First-principles data

At the DFT (PBEsol) level, AgTlTe (#129) (remark: doubtful) shows an orientationally averaged electronic relative permittivity εr,∞ of 17.95 and an orientationally averaged refractive index in the long-wavelength limit of 4.236. According to DFT (r2SCAN), Sc4CuC2Sb (#187) has an antimony 5s band centre (filled states only, Fermi level at zero) of -9.65 eV, a number of 5p electrons per antimony atom in filled states of 3.6 and an antimony 5p band centre (filled states only, Fermi level at zero) of -3.17 eV. At the DFT (r2SCAN) level, MoCr2Si6 (#21) shows an electron effective mass along a of 0.64 m₀, a me*[010] of 0.73 m₀ and an effective mass of electrons along the crystallographic c axis of 1.4 m₀. At the DFT (r2SCAN) level, Ta3As (C2/c) shows a g(EF) of 0.51 per eV per atom. At the PBE0 level, Na replacing Li (NaLi) in K2Li2RhO4 (#12) (25% Na) (remark: doubtful) shows a theoretical max. energy gap near EF of 2.435 eV. At the PET-OMat-S (machine-learned potential) level, CaLaCo2Si4 (#38) (remark: without LO-TO splitting) shows a maximum zone-center phonon frequency (no LO-TO splitting) of 374 cm^-1. According to DFT (r2SCAN), Tm(SO4)(OH) (#14) (at 600 K) has a 100 × F_cubic/F_harmonic at classical thermal displacements of 19. At the HSE06 + spin-orbit coupling level, conduction electrons in monoclinic indium monoselenide shows a peak relaxation-time-normalized power factor at 300 K with S at least 100 μV K⁻¹ in absolute value of 8.0 ×10¹⁰ W/(m K² s) and a peak relaxation-time-normalized power factor at 600 K with S at least 100 μV K⁻¹ in absolute value of 57 ×10¹⁰ W/(m K² s).